Calculations on F18 Ge1 Sn2 Sr3 (Immm, #71) with HSE03 (remark: doubtful: it includes the strain energy of another functional's geometry) yield an energy of mixing from SrSnF6 and SrGeF6 in the Fm-3m structure of 3.410 meV/atom.